Simulation summary

Task: estimate the HSE06 result for O$_6$PtRhSr$_2$ in C2/m, no. 12.
Answer: max. abs. magnetic moment per Rh atom (within atomic spheres) 0.55 μB

Q: What does HSE06 give for KPtTeO6 in P312?
A: The max. abs. magnetic moment per Pt atom (within atomic spheres) is 0.33 μB and the max. abs. magnetic moment per O atom (within atomic spheres) is 0.21 μB.